Simulation summary

hybrid DFT (HSE06) run on Ti₂W₂GeSi₇ (space group P4mm) finished: conventional cell volume = 165.9 Å³, number of formula units Z = 1
DFT (r2SCAN) run on AlCsSi (space group P6̄m2) finished: conventional cell volume = 98.06 Å³, number of formula units Z = 1
DFT (PBEsol) run on WCrV₂ (space group Imm2) (remark: doubtful: it relaxed to a cell whose proportions differ from the given one's by over 8%) finished: conventional cell volume (8 atoms) = 105.3 Å³
hybrid DFT (HSE06) run on WBaO₃F₂ (space group P2₁) finished: unit-cell volume = 235.5 Å³, number of formula units Z = 2
DFT (r2SCAN) run on SnMg₂₃Y₆ (space group Fm3̄m) finished: unit-cell volume = 2960 Å³, number of formula units Z = 4, volume per atom = 24.67 Å³
PET-OMat-S (machine-learned potential) run on double perovskite WCoBa₂O₆ finished: volume of the unit cell (40 atoms) = 557.6 Å³
r2SCAN+U run on Cs4K2CuSi2O8 (space group P42/mnm) finished: unit cell volume (34 atoms) = 669.1 Å³
vdW-DF-C09 run on B11 TiAu (space group P4/nmm) finished: conventional cell volume (Z = 2) = 66.23 Å³
DFT (r2SCAN) run on Ag₅Pt₂Ni (space group Cmmm) finished: cell volume V = 254.8 Å³, number of formula units Z = 2
SevenNet-0 (machine-learned potential) run on alpha-cesium perrhenate (space group I4₁/amd) finished: conventional cell volume (Z = 4) = 554.1 Å³, volume per atom = 23.09 Å³
DFT (r2SCAN) run on BiP₃Se₂Te₄ (space group Imm2) finished: unit cell volume = 515.4 Å³, number of atoms in the cell = 20
MACE-MPA-0 (machine-learned potential) run on FeNb₈ (space group I4/mmm) finished: conventional cell volume (18 atoms) = 312.7 Å³
WC run on Cs₂SiF₆ (cesium hexafluorosilicate) (space group Fm3̄m) finished: unit-cell volume (Z = 4) = 644.5 Å³
PBE+D3(BJ) run on SnVTe₄ (space group P3m1) finished: cell volume V (6 atoms) = 164.9 Å³
DFT (r2SCAN) run on Al₂GaAs₃ (space group I4̄m2) finished: conventional cell volume = 274.1 Å³, number of atoms in the cell = 12, volume per atom = 22.84 Å³
MS2 run on HfSc2B6 (space group P6/mmm) finished: volume of the conventional unit cell = 88.87 Å³, number of formula units Z = 1